Simulation summary

r²SCAN+rVV10 predicts that Sn5SiC4 (space group R3m, #160) has a volume of the unit cell (hexagonal axes) of 512.5 Å³ and a number of formula units Z of 3.
B3LYP predicts that Pt7RhO15F (space group Pm, #6) has a cell volume of 265.4 Å³, a number of atoms in the cell of 24 and a volume per atom of 11.06 Å³.
DFT-r2SCAN gives InHfN2 (space group R-3m, #166) a conventional cell volume (hexagonal axes, 12 atoms) of 160.1 Å³.
PET-MAD-S 1.6 (machine-learned potential) predicts that Pd5Ag3 (space group Cmmm) has a unit cell volume (Z = 2) of 252.1 Å³.
MACE-MPA-0 (machine-learned potential) gives Co2Pd2Ni3 (space group R3m, #160) a unit cell volume (hexagonal axes, 21 atoms) of 260.8 Å³.
r²SCAN+rVV10 predicts that CaO2 (calcium dioxide) (space group I4/mcm, #140) has a unit-cell volume (12 atoms) of 135.4 Å³ and a volume per atom of 11.28 Å³.
DFT-r2SCAN gives ScCuAg4 (space group R3m, #160) a volume of the conventional unit cell (hexagonal axes) of 313.5 Å³ and a number of atoms in the cell of 18.
DFT-r2SCAN gives Sc2Ir5InB2 (space group P4/mbm, #127) a unit-cell volume (20 atoms) of 280.8 Å³.
DFT (LDA) gives ordered InSe0.5S0.5 (space group R3m, #160) a volume of the conventional unit cell (hexagonal axes, 12 atoms) of 313.4 Å³.
SevenNet-0 (machine-learned potential) predicts that GaAlN2 (space group R3m) has a volume of the conventional unit cell (hexagonal axes) of 134.2 Å³ and a number of formula units Z of 3.
DFT-r2SCAN predicts that ScGe2SbS5 (space group Cm, #8) has a unit cell volume of 422.4 Å³ and a number of atoms in the cell of 18.
PBEsol+U gives Hg4STe3 (space group P3m1) a conventional cell volume of 258.1 Å³ and a number of formula units Z of 1.